Computed values

Compound  Space group  Functional  Remark  Result
tetragonal Ag₂MnSiS₄  I-42m  DFT-r2SCAN  -  unit cell volume (Z = 2) 342.6 Å³; volume per atom 21.41 Å³
cubic FeRhNi₂  F-43m  MACE-MPA-0 (machine-learned potential)  -  unit cell volume (16 atoms) 197.2 Å³
monoclinic ordered HgS₀.₈Se₀.₂  Cm  DFT-PBEsol  -  unit cell volume 520.2 Å³; number of atoms in the cell 20
orthorhombic IrCu  Pmmn  DFT-r2SCAN  -  unit cell volume (Z = 2) 52.78 Å³
monoclinic Pd₁₀CdIn  C2/m  OFR2  -  unit cell volume 366.5 Å³; number of formula units Z 2
tetragonal Ti₅Se₄  I4/m  DFT-r2SCAN  -  unit cell volume (Z = 2) 327.6 Å³
rhombohedral ZnPtAs₂  R3m  PET-MAD-S 1.6 (machine-learned potential)  -  unit cell volume (hexagonal axes, Z = 3) 262.2 Å³
CsBePO4  Pnma  DFT-r2SCAN  -  unit cell volume (Z = 4) 397.3 Å³
tetragonal RbBa₄Nb₁₃O₂₂  I4mm  DFT-r2SCAN  -  unit cell volume 1097 Å³; number of atoms in the cell 80
PtPdAgIn  Pmmm  DFT-HSE06  -  unit cell volume 66.70 Å³; number of atoms in the cell 4
cubic NiAl₂  Fm-3m  DFT-r2SCAN  -  unit cell volume (Z = 4) 179.3 Å³
Li2GaMoO4  P2/c  r2SCAN+U  -  unit cell volume (Z = 2) 149.9 Å³; volume per atom 9.370 Å³
rhombohedral La₃Pd₄  R-3  DFT-r2SCAN  -  unit cell volume (hexagonal axes, Z = 6) 987.4 Å³; volume per atom 23.51 Å³
tetragonal ordered Mg₃Ga₀.₅Al₀.₅  P4/mmm  mBEEF  -  unit cell volume (8 atoms) 162.9 Å³
monoclinic lithium lutetium fluoride (LiLuF₄)  P2/c  SevenNet-0+D3(BJ) (machine-learned potential)  -  unit cell volume (12 atoms) 135.3 Å³
monoclinic Al₂B₂PAs₃  Cm  MACE-MPA-0 (machine-learned potential)  -  unit cell volume 285.7 Å³; number of atoms in the cell 16
tetragonal Li₄IrO₄  I4/m  r2SCANh  -  unit cell volume 186.5 Å³; number of formula units Z 2
beta-NaFeO2-type lithium thiogallate  -  DFT-PBEsol  -  unit cell volume 316.3 Å³; number of formula units Z 4
MgPb2S2Se  Imm2  DFT-PBEsol  -  unit cell volume 289.0 Å³; number of atoms in the cell 12
tetragonal Ba₂Ir₃AuSn₄  P-4m2  DFT-r2SCAN  -  unit cell volume (10 atoms) 240.6 Å³; volume per atom 24.06 Å³
rhombohedral silver nitrate (AgNO₃)  R-3c  DFT-HSE06  -  unit cell volume (hexagonal axes, Z = 6) 418.2 Å³
orthorhombic Ru₃NiSi₈  Cmmm  revPBE  doubtful: it relaxed to a cell whose proportions differ from the given one's by over 8%  unit cell volume 358.0 Å³; number of atoms in the cell 24
monoclinic ScGaHfO₅  P2₁/m  DFT-r2SCAN  -  unit cell volume 194.9 Å³; number of formula units Z 2; volume per atom 12.18 Å³
trigonal CaTiVCoCu  P-3m1  DFT-r2SCAN  -  unit cell volume 386.2 Å³; number of atoms in the cell 20; volume per atom 19.31 Å³
Mg4N2Se  Cmcm  PET-OMat-S (machine-learned potential)  -  unit cell volume (Z = 4) 400.8 Å³; volume per atom 14.31 Å³
cubic Ba₂HfTiO₆  Fm-3m  DFT-PBE  -  unit cell volume (40 atoms) 555.1 Å³
orthorhombic CuCrSnSe₄  Imma  MACE-MPA-0 (machine-learned potential)  -  unit cell volume (Z = 4) 627.9 Å³; volume per atom 22.42 Å³
monoclinic SbTeSe₃  P2₁/m  DFT-PBEsol  -  unit cell volume (10 atoms) 290.3 Å³
trigonal Zr₅TaC₃  P31m  DFT-r2SCAN  -  unit cell volume (9 atoms) 149.8 Å³; volume per atom 16.65 Å³
trigonal Cs₃CaGe₂Br₉  P-3m1  r2SCAN+rVV10  -  unit cell volume (15 atoms) 516.1 Å³
rhombohedral LaNi₂Zn  R-3m  DFT-PBE  -  unit cell volume (hexagonal axes) 599.0 Å³; number of formula units Z 9
trigonal magnesium germanium nitride (MgGeN₂)  P3m1  DFT-PBEsol  -  unit cell volume (4 atoms) 47.88 Å³